Calculated properties

Task: estimate the r2SCAN+U result for AgCuO2 (space group P2/m).
Answer: mean Bader charge (Ag) 0.88 e, mean Bader charge (Cu) 1.11 e and mean Bader charge (O) -1.00 e

Task: estimate the r2SCAN result for monoclinic lanthanum niobium oxide (LaNb₃O₉) (space group #12).
Answer: mean Bader charge (La) 2.20 e, mean Bader charge (Nb) 2.92 e and mean Bader charge (O) -1.22 e

Q: What does r2SCAN give for tetragonal Co-Pt compound Co₅Pt (space group #123)?
A: The mean Bader charge (Co) is 0.11 e and the mean Bader charge (Pt) is -0.53 e.

Task: estimate the r2SCAN+U result for monoclinic Np₂O₂Cl₅ (space group #12).
Answer: mean Bader charge (Np) 2.57 e, mean Bader charge (O) -1.03 e and mean Bader charge (Cl) -0.61 e

Task: estimate the r2SCAN result for orthorhombic Ca-Mg-Ga compound CaMg₂Ga (space group #63).
Answer: mean Bader charge (Ca) 1.31 e, mean Bader charge (Mg) 0.86 e and mean Bader charge (Ga) -3.03 e

Task: estimate the r2SCAN result for Pd6Ag5Sb (space group Immm).
Answer: mean Bader charge (Pd) -0.20 e, mean Bader charge (Ag) 0.10 e and mean Bader charge (Sb) 0.69 e

Task: estimate the r2SCAN result for cubic silver telluride (Ag₇Te) (space group #225).
Answer: mean Bader charge (Ag) 0.01 e and mean Bader charge (Te) -0.09 e

Q: What does r2SCAN+rVV10 give for triclinic GaTeSe₂ (space group #1)?
A: The mean Bader charge (Ga) is 1.00 e, the mean Bader charge (Te) is 0.18 e and the mean Bader charge (Se) is -0.59 e.

Task: estimate the r2SCAN+rVV10 result for C16H17N3O3 (space group P-1).
Answer: mean Bader charge (C) 0.10 e, mean Bader charge (H) 0.07 e, mean Bader charge (O) -0.82 e and mean Bader charge (N) -0.12 e

Task: estimate the r2SCAN+U+rVV10 result for monoclinic thallium copper bromide (Tl₂Cu₃Br₈) (space group #12).
Answer: mean Bader charge (Tl) 0.90 e, mean Bader charge (Cu) 0.60 e and mean Bader charge (Br) -0.45 e

Q: What does r2SCAN give for monoclinic La-Co-Bi compound La₄CoBi (space group #15)?
A: The mean Bader charge (La) is 0.86 e, the mean Bader charge (Co) is -1.83 e and the mean Bader charge (Bi) is -1.61 e.

Task: estimate the r2SCAN+rVV10 result for monoclinic ScSb₂S₄Br (space group #12).
Answer: mean Bader charge (Sc) 1.88 e, mean Bader charge (Sb) 1.29 e, mean Bader charge (S) -0.94 e and mean Bader charge (Br) -0.70 e

Task: estimate the r2SCAN result for hexagonal terbium nickel boride (Tb₃Ni₇B₂) (space group #194).
Answer: mean Bader charge (Tb) 1.38 e, mean Bader charge (Ni) -0.49 e and mean Bader charge (B) -0.35 e

Q: What does r2SCAN give for Ti3Pd2Zn3 (space group Immm)?
A: The mean Bader charge (Ti) is 1.15 e, the mean Bader charge (Pd) is -0.78 e and the mean Bader charge (Zn) is -0.63 e.

Task: estimate the r2SCAN+rVV10 result for monoclinic AuGeBi (space group #5).
Answer: mean Bader charge (Au) -0.53 e, mean Bader charge (Ge) 0.27 e and mean Bader charge (Bi) 0.26 e

Task: estimate the r2SCAN result for monoclinic La-Ir-In compound LaIrIn (space group #12).
Answer: mean Bader charge (La) 1.43 e, mean Bader charge (Ir) -1.34 e and mean Bader charge (In) -0.09 e

Q: What does r2SCAN give for Ti2MnRh (space group P4/mmm)?
A: The mean Bader charge (Ti) is 1.31 e, the mean Bader charge (Mn) is -1.14 e and the mean Bader charge (Rh) is -1.48 e.

Q: What does r2SCAN give for tetragonal Pd-Cu-Zn compound Pd₃Cu₂Zn (space group #123)?
A: The mean Bader charge (Pd) is -0.33 e, the mean Bader charge (Cu) is 0.23 e and the mean Bader charge (Zn) is 0.51 e.

Task: estimate the r2SCAN+rVV10 result for rhombohedral ThH₂Br₂ (space group #166).
Answer: mean Bader charge (Th) 2.34 e, mean Bader charge (H) -0.57 e and mean Bader charge (Br) -0.60 e

Task: estimate the r2SCAN result for monoclinic Ru₂Ca₂Ge₂C (space group #12).
Answer: mean Bader charge (Ca) 1.42 e, mean Bader charge (Ru) -0.39 e, mean Bader charge (Ge) -0.51 e and mean Bader charge (C) -1.02 e

Task: estimate the r2SCAN+rVV10 result for MgHgTe2 (space group Pmn21).
Answer: mean Bader charge (Mg) 1.60 e, mean Bader charge (Hg) 0.19 e and mean Bader charge (Te) -0.89 e

Q: What does r2SCAN give for orthorhombic La-Pd-Au compound La₅PdAu₂ (space group #55)?
A: The mean Bader charge (La) is 1.11 e, the mean Bader charge (Pd) is -1.73 e and the mean Bader charge (Au) is -1.90 e.

Task: estimate the r2SCAN result for SnV4O12 (space group C2).
Answer: mean Bader charge (Sn) 2.68 e, mean Bader charge (V) 2.30 e and mean Bader charge (O) -0.99 e

Task: estimate the r2SCAN result for hexagonal Sr-Ga-Al compound Sr₃Ga₄Al₂ (space group #187).
Answer: mean Bader charge (Sr) 1.38 e and mean Bader charge (Ga) -1.03 e